Computed values

PBEsol+DMFT gives monoclinic ZrTiTe₄ [P2/m, #10] a Sommerfeld parameter γ of 5.526 mJ/(mol K²).

PBEsol+DMFT predicts that HfZrNb2N4 [P3m1] (on the lattice of HfZrRu2N4) has a Sommerfeld parameter γ of 8.360 mJ/(mol K²).

PBEsol+DMFT predicts that NbPt2 [I4/mmm] has a Sommerfeld parameter γ of 3.840 mJ/(mol K²).

r2SCAN+rVV10 predicts that Cs2RbIrCl6 [Fm-3m] has a vibrational contribution to the entropy at 50 K of 109 J/(mol K), a vibrational contribution to the entropy at 100 K of 213 J/(mol K), a vibrational contribution to the entropy at 200 K of 353 J/(mol K), a vibrational contribution to the entropy at 298 K of 445 J/(mol K), a vibrational contribution to the entropy at 600 K of 614 J/(mol K) and a vibrational contribution to the entropy at 1000 K of 741 J/(mol K).